{"formula": "InSbTe2", "sg": "Cm", "xc": "PET-OMAD-S (machine-learned potential)", "volume of the unit cell (Z = 2) [Å³]": 250.9, "volume per atom [Å³]": 31.37}
{"formula": "LiCuGe", "sg": "P-6m2, hexagonal", "xc": "DFT (r2SCAN)", "unit cell volume [Å³]": 42.60, "number of formula units Z": 1}
{"formula": "CsKMoO4", "sg": "P2_1/m, monoclinic", "xc": "DFT (r2SCAN)", "cell volume (14 atoms) [Å³]": 320.5}
{"formula": "RhAu2Zn4", "sg": "I4/mmm, tetragonal", "xc": "DFT (PBEsol)", "unit cell volume (Z = 2) [Å³]": 220.6}
{"formula": "HfMnAs2", "sg": "P6_3mc, hexagonal", "xc": "DFT (r2SCAN)", "conventional cell volume (8 atoms) [Å³]": 155.8}
{"formula": "Pb2TiSnO6", "sg": "P4/mmm, tetragonal", "xc": "DFT (PBEsol)", "volume of the unit cell (Z = 1) [Å³]": 127.7, "volume per atom [Å³]": 12.77}
{"formula": "ZrNi2Sn", "sg": "Fm-3m", "xc": "DFT (PBEsol)", "volume of the conventional unit cell [Å³]": 241.2, "number of formula units Z": 4, "volume per atom [Å³]": 15.08}
{"formula": "VPtGa", "sg": "P-62m, hexagonal", "xc": "hybrid DFT (HSE06)", "volume of the unit cell (Z = 3) [Å³]": 136.4}
{"formula": "Nb5MoSb2", "sg": "P42/mcm", "xc": "DFT (r2SCAN)", "volume of the unit cell (Z = 2) [Å³]": 288.2}
{"formula": "AuSbO2", "sg": "C2/m, monoclinic", "xc": "DFT (PBEsol)", "cell volume (16 atoms) [Å³]": 269.6}
{"formula": "SrCaAgBi", "sg": "F-43m", "xc": "DFT (PBEsol)", "volume of the unit cell [Å³]": 463.2, "number of formula units Z": 4}
{"formula": "Ti2Nb3Al3", "sg": "Pmmm, orthorhombic", "xc": "DFT (r2SCAN)", "volume of the unit cell [Å³]": 134.1, "number of atoms in the cell": 8}
{"formula": "LaPt3O6", "sg": "Cmmm", "xc": "DFT (r2SCAN)", "conventional cell volume (20 atoms) [Å³]": 259.2, "volume per atom [Å³]": 12.96}
{"formula": "Co2AlSn2", "sg": "P-3m1", "xc": "PET-OMAD-S (machine-learned potential)", "volume of the conventional unit cell [Å³]": 78.54, "number of atoms in the cell": 5}
{"formula": "KNbSe2", "sg": "P6_3/mmc, hexagonal", "xc": "PET-OMat-S+D3(BJ) (machine-learned potential)", "unit cell volume (Z = 2) [Å³]": 179.3, "volume per atom [Å³]": 22.41}
{"formula": "La4Au3Li", "sg": "Pmm2, orthorhombic", "xc": "hybrid DFT (HSE06)", "unit cell volume [Å³]": 226.5, "number of atoms in the cell": 8, "volume per atom [Å³]": 28.32}
{"formula": "yttrium orthoscandate", "sg": "R-3c, rhombohedral", "xc": "DFT (r2SCAN)", "unit cell volume (hexagonal axes, 30 atoms) [Å³]": 375.8, "volume per atom [Å³]": 12.53}
{"formula": "1T-niobium(IV) selenide", "xc": "r2SCAN+rVV10", "conventional cell volume [Å³]": 66.09, "number of formula units Z": 1}
{"formula": "Ni4Pd11In", "sg": "I4/mmm", "xc": "DFT (r2SCAN)", "unit cell volume [Å³]": 454.4, "number of atoms in the cell": 32}
{"formula": "Y2SnSe", "sg": "R-3m, rhombohedral", "xc": "DFT (r2SCAN)", "cell volume V (hexagonal axes, 12 atoms) [Å³]": 328.4}
{"formula": "Sc3Se2S", "sg": "Immm, orthorhombic", "xc": "DFT (PBEsol)", "volume of the conventional unit cell [Å³]": 225.7, "number of atoms in the cell": 12}
{"formula": "Cd3Zn5O8", "sg": "Pm", "xc": "DFT (PBEsol)", "unit-cell volume [Å³]": 213.9, "number of atoms in the cell": 16}
{"formula": "(CH3NH3)2NaRuCl6", "sg": "C2/m, monoclinic", "xc": "r2SCAN+rVV10", "unit-cell volume (48 atoms) [Å³]": 601.9}
{"formula": "CaMn4O8", "sg": "C2/m, monoclinic", "xc": "r2SCAN+U", "unit cell volume (Z = 2) [Å³]": 339.3}